PBEsol predicts that HfZrO4 (space group #65) has a ρ_calc of 7.368 g/cm3, a nearest-neighbor distance averaged over all atoms of 2.080 Å, a lattice constant a of 6.827 Å, a unit-cell parameter b of 6.842 Å, a lattice constant c of 3.220 Å and a smallest separation between any zirconium atom and another atom of 2.094 Å.
r2SCAN predicts that Zr6O11 (space group #25) (remark: without LO-TO splitting) has a highest-frequency Γ mode without LO–TO splitting of 660 1/cm.